Simulation summary

Rb4LuSbCl12 (P4/mmm)
functional: r2SCAN+rVV10
EFG V_zz (Rb): -1.07 ×10²¹ V/m²
rubidium electric field gradient (EFG) asymmetry parameter: 0.19
magnitude of C_Q(Rb): 3.46 MHz
frequency of the uppermost Rb NQR line: 1.74 MHz
EFG V_zz (Lu): 2.24 ×10²¹ V/m²
lutetium electric field gradient (EFG) asymmetry parameter: 0.00

Y3MnGa3 (C2/m)
functional: DFT-r2SCAN
EFG V_zz (Mn): -2.27 ×10²¹ V/m²
manganese electric field gradient (EFG) asymmetry parameter: 0.94
magnitude of C_Q(Mn): 18.1 MHz
frequency of the uppermost Mn NQR line: 4.83 MHz

Na3Sr2EuBiSb2 (Amm2)
functional: r2SCAN+rVV10
EFG V_zz (Sb): 0.88 ×10²¹ V/m²
antimony electric field gradient (EFG) asymmetry parameter: 0.51
magnitude of C_Q(Sb): 11.6 MHz
frequency of the uppermost Sb NQR line: 3.33 MHz

MgNi2WO6 (R3)
functional: r2SCAN+U
EFG V_zz (Mg): 0.72 ×10²¹ V/m²
magnesium electric field gradient (EFG) asymmetry parameter: 0.00
magnitude of C_Q(Mg): 3.45 MHz
frequency of the uppermost Mg NQR line: 1.03 MHz
EFG V_zz (W): 5.00 ×10²¹ V/m²
tungsten electric field gradient (EFG) asymmetry parameter: 0.00

Ba2Ag2NiO2Se2 (I4/mmm)
functional: DFT-r2SCAN
EFG V_zz (Ni): 15.2 ×10²¹ V/m²
nickel electric field gradient (EFG) asymmetry parameter: 0.00
magnitude of C_Q(Ni): 59.4 MHz
frequency of the uppermost Ni NQR line: 29.7 MHz
EFG V_zz (O): 9.46 ×10²¹ V/m²
oxygen electric field gradient (EFG) asymmetry parameter: 0.27

La2Cu3AlGe4 (P-4m2)
functional: DFT-r2SCAN
EFG V_zz (La): 5.28 ×10²¹ V/m²
lanthanum electric field gradient (EFG) asymmetry parameter: 0.32
magnitude of C_Q(La): 26.3 MHz
frequency of the uppermost La NQR line: 5.57 MHz
EFG V_zz (Al): -1.39 ×10²¹ V/m²
aluminum electric field gradient (EFG) asymmetry parameter: 0.00

LaNi5H7 (P63mc)
functional: DFT-r2SCAN
EFG V_zz (La): 1.52 ×10²¹ V/m²
lanthanum electric field gradient (EFG) asymmetry parameter: 0.00
magnitude of C_Q(La): 7.58 MHz
frequency of the uppermost La NQR line: 1.62 MHz

AgMg2GeTe4 (I-42m)
functional: r2SCAN+rVV10
EFG V_zz (Ge): -0.40 ×10²¹ V/m²
germanium electric field gradient (EFG) asymmetry parameter: 0.00
magnitude of C_Q(Ge): 1.91 MHz
frequency of the uppermost Ge NQR line: 0.319 MHz
EFG V_zz (Te): 33.1 ×10²¹ V/m²
tellurium electric field gradient (EFG) asymmetry parameter: 0.03

CdSn3I6Br2 (C2/m)
functional: r2SCAN+rVV10
EFG V_zz (Cd): -1.85 ×10²¹ V/m²
cadmium electric field gradient (EFG) asymmetry parameter: 0.41
EFG V_zz (Br): -20.2 ×10²¹ V/m²
bromine electric field gradient (EFG) asymmetry parameter: 0.81
magnitude of C_Q(Br): 151 MHz
frequency of the uppermost Br NQR line: 83.2 MHz

La8O8Te3Se (P4/mmm)
functional: DFT-r2SCAN
EFG V_zz (Se): -3.30 ×10²¹ V/m²
selenium electric field gradient (EFG) asymmetry parameter: 0.00

TlPb2NpBr8 (P2/m)
functional: r2SCAN+U
EFG V_zz (Tl): 3.78 ×10²¹ V/m²
thallium electric field gradient (EFG) asymmetry parameter: 0.75
EFG V_zz (Pb): -8.49 ×10²¹ V/m²
lead electric field gradient (EFG) asymmetry parameter: 0.49

MoRuP2 (P63/mmc)
functional: DFT-r2SCAN
EFG V_zz (Mo): -2.13 ×10²¹ V/m²
molybdenum electric field gradient (EFG) asymmetry parameter: 0.00
magnitude of C_Q(Mo): 1.13 MHz
frequency of the uppermost Mo NQR line: 0.340 MHz
EFG V_zz (Ru): 1.45 ×10²¹ V/m²
ruthenium electric field gradient (EFG) asymmetry parameter: 0.00

LaIrPH (P4/nmm)
functional: DFT-r2SCAN
EFG V_zz (La): -2.29 ×10²¹ V/m²
lanthanum electric field gradient (EFG) asymmetry parameter: 0.00
magnitude of C_Q(La): 11.4 MHz
frequency of the uppermost La NQR line: 2.44 MHz
EFG V_zz (P): -3.11 ×10²¹ V/m²
phosphorus electric field gradient (EFG) asymmetry parameter: 0.00

Y4Sb2Te (I-42d)
functional: r2SCAN+rVV10
EFG V_zz (Te): 8.75 ×10²¹ V/m²
tellurium electric field gradient (EFG) asymmetry parameter: 0.00

Ta4V2C3As3 (C2/c)
functional: DFT-r2SCAN
EFG V_zz (V): 0.78 ×10²¹ V/m²
vanadium electric field gradient (EFG) asymmetry parameter: 0.77
magnitude of C_Q(V): 0.978 MHz
frequency of the uppermost V NQR line: 0.196 MHz

ordered Ba0.25Sr0.75S (Cmmm)
functional: r2SCAN+rVV10
EFG V_zz (Ba): 1.51 ×10²¹ V/m²
barium electric field gradient (EFG) asymmetry parameter: 0.83
magnitude of C_Q(Ba): 8.63 MHz
frequency of the uppermost Ba NQR line: 4.79 MHz

ScIrGa3 (Pm-3m)
functional: DFT-r2SCAN
EFG V_zz (Sc): 3.44 ×10²¹ V/m²
scandium electric field gradient (EFG) asymmetry parameter: 0.00
magnitude of C_Q(Sc): 18.3 MHz
frequency of the uppermost Sc NQR line: 3.92 MHz

Fr2RaP2O6 (R-3m)
functional: DFT-r2SCAN
EFG V_zz (Fr): 20.1 ×10²¹ V/m²
francium electric field gradient (EFG) asymmetry parameter: 0.00
EFG V_zz (Ra): 11.8 ×10²¹ V/m²
radium electric field gradient (EFG) asymmetry parameter: 0.00
EFG V_zz (P): -0.66 ×10²¹ V/m²
phosphorus electric field gradient (EFG) asymmetry parameter: 0.00

Zn2GaAl8 (C2/m)
functional: DFT-r2SCAN
EFG V_zz (Zn): -0.80 ×10²¹ V/m²
zinc electric field gradient (EFG) asymmetry parameter: 0.53
magnitude of C_Q(Zn): 2.35 MHz
frequency of the uppermost Zn NQR line: 0.671 MHz

K5Nb(CN)8 (I-4)
functional: DFT-r2SCAN
EFG V_zz (Nb): 10.2 ×10²¹ V/m²
niobium electric field gradient (EFG) asymmetry parameter: 0.00
magnitude of C_Q(Nb): 78.8 MHz
frequency of the uppermost Nb NQR line: 13.1 MHz

Sc4RhZn2In (R-3m)
functional: DFT-r2SCAN
EFG V_zz (In): -4.58 ×10²¹ V/m²
indium electric field gradient (EFG) asymmetry parameter: 0.00
magnitude of C_Q(In): 85.4 MHz
frequency of the uppermost In NQR line: 14.2 MHz

HfVTe4 (P2/m)
functional: r2SCAN+rVV10
EFG V_zz (Hf): -12.1 ×10²¹ V/m²
hafnium electric field gradient (EFG) asymmetry parameter: 0.37
magnitude of C_Q(Hf): 985 MHz
frequency of the uppermost Hf NQR line: 208 MHz
EFG V_zz (V): 3.45 ×10²¹ V/m²
vanadium electric field gradient (EFG) asymmetry parameter: 0.99

Sc3In2Ga (P4/mmm)
functional: DFT-r2SCAN
EFG V_zz (In): -12.6 ×10²¹ V/m²
indium electric field gradient (EFG) asymmetry parameter: 0.00
magnitude of C_Q(In): 236 MHz
frequency of the uppermost In NQR line: 39.3 MHz
EFG V_zz (Ga): -8.98 ×10²¹ V/m²
gallium electric field gradient (EFG) asymmetry parameter: 0.00

AgCdGaTe3 (Cm)
functional: r2SCAN+rVV10
EFG V_zz (Ag): 2.89 ×10²¹ V/m²
silver electric field gradient (EFG) asymmetry parameter: 0.13
EFG V_zz (Cd): -2.28 ×10²¹ V/m²
cadmium electric field gradient (EFG) asymmetry parameter: 0.49
EFG V_zz (Ga): -4.38 ×10²¹ V/m²
gallium electric field gradient (EFG) asymmetry parameter: 0.35

SrTiRh (P4/nmm)
functional: DFT-r2SCAN
EFG V_zz (Sr): 1.12 ×10²¹ V/m²
strontium electric field gradient (EFG) asymmetry parameter: 0.00
magnitude of C_Q(Sr): 8.29 MHz
frequency of the uppermost Sr NQR line: 1.38 MHz
EFG V_zz (Ti): 2.78 ×10²¹ V/m²
titanium electric field gradient (EFG) asymmetry parameter: 0.00

SrAl7 (Fm-3m)
functional: DFT-r2SCAN
EFG V_zz (Sr): 0.00 ×10²¹ V/m²

Ga2Te2S (Cc)
functional: r2SCAN+rVV10
EFG V_zz (S): -11.5 ×10²¹ V/m²
sulfur electric field gradient (EFG) asymmetry parameter: 0.14
magnitude of C_Q(S): 19.3 MHz
frequency of the uppermost S NQR line: 9.70 MHz

spinel Er2MgSe4
functional: r2SCAN+rVV10
EFG V_zz (Mg): 0.00 ×10²¹ V/m²
EFG V_zz (Se): 6.38 ×10²¹ V/m²
selenium electric field gradient (EFG) asymmetry parameter: 0.00

Sr2PtAgZn6 (C2/m)
functional: DFT-r2SCAN
EFG V_zz (Sr): 3.27 ×10²¹ V/m²
strontium electric field gradient (EFG) asymmetry parameter: 0.74
magnitude of C_Q(Sr): 24.1 MHz
frequency of the uppermost Sr NQR line: 3.83 MHz
EFG V_zz (Ag): -7.74 ×10²¹ V/m²

Sr2TeO5 (Cmcm)
functional: DFT-r2SCAN
EFG V_zz (Sr): -6.55 ×10²¹ V/m²
strontium electric field gradient (EFG) asymmetry parameter: 0.67
magnitude of C_Q(Sr): 48.3 MHz
frequency of the uppermost Sr NQR line: 7.75 MHz
EFG V_zz (Te): 25.5 ×10²¹ V/m²
tellurium electric field gradient (EFG) asymmetry parameter: 0.10

Ba3Si2P4 (C2/c)
functional: r2SCAN+rVV10
EFG V_zz (Si): 3.03 ×10²¹ V/m²
silicon electric field gradient (EFG) asymmetry parameter: 0.80

Sr2YbI6 (P-31m)
functional: r2SCAN+rVV10
EFG V_zz (Sr): 0.097 ×10²¹ V/m²
strontium electric field gradient (EFG) asymmetry parameter: 0.00
magnitude of C_Q(Sr): 0.713 MHz
frequency of the uppermost Sr NQR line: 0.119 MHz
EFG V_zz (Yb): 1.25 ×10²¹ V/m²
ytterbium electric field gradient (EFG) asymmetry parameter: 0.00